Simulation summary

Crystal & Symmetry & System & Theory & Mean lattice thermal conductivity in r2SCAN at 300 K [W/(m K)] & Lattice thermal conductivity in its worst direction at 300 K by the Boltzmann equation in r2SCAN [W/(m K)] & Ratio of the best direction's lattice thermal conductivity to the worst's at 300 K by the Boltzmann equation in r2SCAN & Mean width of the phonons, as a share of their frequency, at 300 K by the Boltzmann equation in r2SCAN [%] & Share of the lattice thermal conductivity that is tunnelling between modes at 300 K by the Boltzmann equation in r2SCAN [%] \\
\hline
AlCdSbTe & R3m & temperature: 300 & Boltzmann equation in r²SCAN & 8.8 & 7.29 & 1.31 & 0.88 & 0.42 \\